First-principles data

Compound	Space group	Theory	Remark	Result	experiment
gray As	R-3m	r2SCAN+rVV10	-	frequency of the highest phonon mode 268 cm⁻¹; phonon band center 152 cm⁻¹; T_D derived from the average phonon frequency 291 K; maximum phonon gap width Δω_max 34 cm⁻¹; zero-point energy 28.2 meV per atom; constant-volume specific heat (Cv, 298 K) 0.316 kJ/(kg K)	Debye temperature 285 K (rhombohedral, mean value)
Ag3NbTe4	P-43m, #215	r2SCAN+rVV10	-	frequency of the highest phonon mode 240 cm⁻¹; ω_LO,max at Γ 236 cm⁻¹; phonon band center 119 cm⁻¹; T_D derived from the average phonon frequency 228 K; maximum phonon gap width Δω_max 63 cm⁻¹; zero-point energy 22.1 meV per atom	-
Mg4SSe3	Pm-3m, #221	DFT-r2SCAN	-	frequency of the highest phonon mode 349 cm⁻¹; ω_LO,max at Γ 338 cm⁻¹; phonon band center 178 cm⁻¹; T_D derived from the average phonon frequency 342 K; maximum phonon gap width Δω_max 0 cm⁻¹; zero-point energy 33.1 meV per atom	-
SrCo3(P2O7)2	P21/c	r2SCAN+U	-	frequency of the highest phonon mode 1224 cm⁻¹; ω_LO,max at Γ 1224 cm⁻¹; phonon band center 482 cm⁻¹; T_D derived from the average phonon frequency 925 K; maximum phonon gap width Δω_max 166 cm⁻¹; zero-point energy 89.7 meV per atom	-
Ba2CrMnO6	C2/m, #12	r2SCAN+U	-	frequency of the highest phonon mode 692 cm⁻¹; ω_LO,max at Γ 684 cm⁻¹	-
AgErPb	P-62m, #189	DFT-r2SCAN	may be too low, without LO-TO splitting	frequency of the highest phonon mode 154 cm⁻¹	-
BNaO8S2	P2/c, #13	DFT-r2SCAN	-	frequency of the highest phonon mode 1422 cm⁻¹; ω_LO,max at Γ 1422 cm⁻¹; phonon band center 563 cm⁻¹; T_D derived from the average phonon frequency 1080 K; maximum phonon gap width Δω_max 125 cm⁻¹; zero-point energy 104.7 meV per atom	-
monoclinic celsian barium aluminosilicate	-	DFT-r2SCAN	-	frequency of the highest phonon mode 1138 cm⁻¹; ω_LO,max at Γ 1138 cm⁻¹; phonon band center 486 cm⁻¹; T_D derived from the average phonon frequency 932 K; maximum phonon gap width Δω_max 173 cm⁻¹; zero-point energy 90.3 meV per atom	-
alpha-potassium ditelluride	-	r2SCAN+rVV10	-	frequency of the highest phonon mode 184 cm⁻¹; phonon band center 90 cm⁻¹; T_D derived from the average phonon frequency 172 K; maximum phonon gap width Δω_max 21 cm⁻¹; zero-point energy 16.7 meV per atom; constant-volume specific heat (Cv, 298 K) 0.294 kJ/(kg K)	-
NZr4	Cmce, #64	DFT-r2SCAN	-	frequency of the highest phonon mode 535 cm⁻¹; phonon band center 227 cm⁻¹; T_D derived from the average phonon frequency 435 K; maximum phonon gap width Δω_max 183 cm⁻¹; zero-point energy 42.1 meV per atom; constant-volume specific heat (Cv, 298 K) 0.292 kJ/(kg K)	-
silicon monotelluride	Cmc2_1, #36	r2SCAN+rVV10	-	frequency of the highest phonon mode 510 cm⁻¹; ω_LO,max at Γ 510 cm⁻¹; phonon band center 208 cm⁻¹; T_D derived from the average phonon frequency 399 K; maximum phonon gap width Δω_max 37 cm⁻¹; zero-point energy 38.7 meV per atom	-
MnMoO3(SeO3)·H2O	P-1	r2SCAN+U	-	frequency of the highest phonon mode 3533 cm⁻¹; ω_LO,max at Γ 3533 cm⁻¹; phonon band center 585 cm⁻¹; T_D derived from the average phonon frequency 1122 K; maximum phonon gap width Δω_max 1814 cm⁻¹; zero-point energy 108.8 meV per atom	-